First-principles data

DFT-r2SCAN gives K<sub>3</sub>Y(BO<sub>3</sub>)<sub>2</sub> in Pnnm a K RMS displacement per axis at 0 K of 0.064 Å, an Y RMS displacement per axis at 0 K of 0.037 Å, a B RMS displacement per axis at 0 K of 0.054 Å and an O RMS displacement per axis at 0 K of 0.065 Å.
r2SCAN+U predicts that NbV2O6 in P1 has a shear modulus of 73 GPa and a Young's modulus of 187 GPa.
PET-OMat-S (machine-learned potential) predicts that Nb<sub>2</sub>AuC in P6<sub>3</sub>/mmc has a lowest optical phonon frequency at Γ (imaginary shown as negative) of 52.59 cm⁻¹.
LAK gives Pd in Fm-3m a polycrystalline shear modulus G of 38.6 GPa, an orientation-averaged Young's modulus of 105 GPa, an isotropic Poisson's ratio of 0.363, an elastic tensor component C<sub>11</sub> of 162 GPa, an elastic tensor component C<sub>12</sub> of 112 GPa and an elastic tensor component C<sub>13</sub> of 112 GPa. Experimentally, it has a shear modulus of 44 GPa (fcc), a Young's modulus of 121 GPa (isotropic mean value), a Poisson's ratio of 0.39 (fcc), a C11 of 227.1 GPa (single crystal, 300 K) and a C12 of 173 GPa (single crystal, 298 K).
r2SCAN+U and HSE06 gives NaVO(PO4) in P21/c a wavenumber of the most intense infrared band of 744 cm⁻¹, a highest infrared intensity among the vibrational modes of 1986 km/mol, a total integrated IR intensity of 8672 km/mol and a highest polar longitudinal optical phonon frequency of 1151 cm⁻¹.
DFT-r2SCAN predicts that La<sub>2</sub>Pt<sub>3</sub>ZnAl<sub>4</sub> in P-4m2 has a perceptual lightness L* of 79, an a* (CIELAB colour) of 2, a CIE b* of 5 and a C* value in CIELAB color space of 5.
DFT-r2SCAN gives YIrIn<sub>4</sub> in Pmma a free-carrier plasma frequency of 2.15 eV, a square root of the mean-square Fermi velocity of 3.62 ×10⁵ m/s, an electrical resistivity times electron MFP of 44.4 ×10⁻¹⁶ Ω m², a ħω_p,min of 2.08 eV, a largest principal value of ω<sub>p</sub> of 2.22 eV and a resistivity–mean free path product along the best axis of 42.3 ×10⁻¹⁶ Ω m².
DFT-r2SCAN predicts that Ca<sub>2</sub>Cu<sub>2</sub>SiGe in P-6m2 (constrained to the Ca<sub>2</sub>Zn<sub>2</sub>SiGe lattice) has a D(E) averaged from about 0.2 eV below to about 0.2 eV above E<sub>F</sub> of 0.810 states/eV per atom.
r2SCAN+rVV10 gives K<sub>3</sub>Dy<sub>2</sub>BiTe<sub>6</sub> in C2/m (remark: 4f levels left out) an E above hull of 3 meV per atom, a theoretical density of 5.55 g/cm^3 and a SOC-corrected formation energy of -1.313 eV atom⁻¹.
DFT-r2SCAN predicts that ScCoPtSn in F-43m has a real relative permittivity (n² − k²) at 633 nm of 9.3 and an imaginary part of the dielectric constant at a wavelength of 633 nm of 32.
DFT-r2SCAN gives Ga12O17(OH) in Cm a volume per atom of 10.4 A^3/atom.
r2SCAN+U gives Bi<sub>2</sub>CoRuO<sub>8</sub> in Cmmm (temp. 300 K) a phononic part of the thermal conductivity for heat flow along the crystallographic a axis of 13 W m⁻¹ K⁻¹, a κ<sub>lat</sub> (b axis) of 11 W m⁻¹ K⁻¹ and a c-axis lattice thermal conductivity of 13 W m⁻¹ K⁻¹.
r2SCAN+U gives Mo<sub>2</sub>O<sub>2</sub>(PO<sub>4</sub>)(P<sub>2</sub>O<sub>7</sub>) in C2/c a theoretical E<sub>gap</sub> of 0.17 eV.
DFT-HSE06 gives N on O's site in CsLiSO4 in Pnma (site 4c at 0.27 0.25 0.73) (remark: The perfect crystal gains by a distortion that a defect or a carrier set off in another calculation, so it is probably unstable at 0 K, and these numbers are for the undistorted form) a (+/0) defect level above the top of the valence band of 1.32 eV, a (+/0) defect level below the bottom of the conduction band of 5.80 eV, a (0/−) defect level above the top of the valence band of 3.29 eV and a (0/−) defect level below the bottom of the conduction band of 3.83 eV.
DFT-HSE06 gives the F interstitial in a-O<sub>60</sub>Sc<sub>40</sub> (mean value for the sites sampled) (remark: this method missed its lab check; a learned potential made the glass; only 1 of 6 sites gave a value) an E<sub>t</sub> − E<sub>V</sub>, vertical transition -1 → 0 of 0.11 eV and a vertical trap depth below the conduction band edge for q = -1 → 0 of 5.40 eV.
DFT-r2SCAN predicts that Ni<sub>7</sub>B in C2/m has a heat of formation of -0.08 eV atom⁻¹.